First-principles data

At the RPA+ on r2SCAN's orbitals level, Mg hopping between interstitial positions in Ge (charge state +2) shows a migration barrier (in all three dimensions) of 0.76 eV. At the HSE06 level, Mo hopping between interstitial positions in Al$_{2}$O$_{3}$ (corundum, charge state +3, unpaired electrons: 3) (remark: 1 of the search's elastic bands or relaxations gave no result, which could hide a lower path; this method missed its lab check) shows a migration barrier (along [0 0 1]) of 3.75 eV. At the r2SCAN level, Ni-vacancy-assisted migration of Ni-site Ge in Ni shows a migration barrier (in all three dimensions) of 1.26 eV, a top of the highest hop in which the guest moves of 0.74 eV, an activation energy of diffusion of 2.53 eV, a vacancy formation energy of 1.52 eV and a solute-vacancy binding energy (positive if they attract) of 0.24 eV. Experiment gives Ni (phase not stated) an activation energy of diffusion of 2.74 eV (for Ge, 939 to 1675 K, tracer). At the HSE06 on a learned potential's paths level, Sr vacancy diffusion in double perovskite Sr$_{2}$CdTeO$_{6}$ (ion charge: 2, path: the easiest) shows a migration barrier of 2.53 eV. At the r2SCAN+U on a learned potential's paths level, Li migration by the vacancy mechanism in LiMnFeF6 in P321 (charge: 1, path: the easiest) shows a migration barrier of 0.50 eV. According to r2SCAN, Li migration by the interstitial mechanism in Ga2O3 (β-phase, charge +1) (remark: this method missed its lab check) has a migration barrier (along [0 1 0]) of 0.35 eV. At the r2SCAN level, O vacancy diffusion in Sc$_{2}$O$_{3}$ (bixbyite, charge state +2) (remark: not checked against measurements) shows a migration barrier (one hop, over the second shortest distance, 2.74 Å) of 1.18 eV. According to r2SCAN, H hopping between interstitial positions in cubic ZrN in #225 (rock-salt) has a migration barrier (in all three dimensions) of 1.34 eV. According to r2SCAN, Sn hopping between interstitial positions in cubic Cu$_{2}$O in #224 (cuprite, charge state 0) (remark: The lowest form's or the saddle's largest moves, in the smaller cell and then in HSE06, add up to over 0.8 Å, so HSE06's value is less sure) has a migration barrier (in all three dimensions) of 0.84 eV. At the HSE06 level, Sn-vacancy-assisted migration of Sn-site La in tetragonal SnO$_{2}$ in #136 (rutile, charge state -5) (remark: The guest and the vacancy have formal charges of one sign, so they may repel, and be kept together only by the definition) shows a migration barrier (along [0 0 1]) of 3.50 eV and a top of the highest hop in which the guest moves of 1.38 eV. At the RPA+ on HSE06's orbitals level, vanadium hopping between interstitial positions in HfO$_{2}$ (polar orthorhombic, charge state +2, unpaired electrons: 3) (remark: r2SCAN's barrier changed by +0.32 eV from the smaller supercell to the larger, so it may not be converged in the cell's size; this method missed its lab check) shows a migration barrier (along [0 0 1]) of 3.00 eV. At the HSE06 level, Ca migration by the vacancy mechanism in AlAs in F-43m (zinc-blende, on Al's site, paired with a vacancy of Al, charge -4) (remark: The guest and the vacancy have formal charges of one sign, so they may repel, and be kept together only by the definition; In r2SCAN a form with the empty site further from the guest, or the host further rearranged, lies up to 0.1 eV below the lowest compact form; The r2SCAN search in 216 sites also met a path whose top is at only about 1.5 eV) shows a migration barrier (in all three dimensions) of 1.87 eV.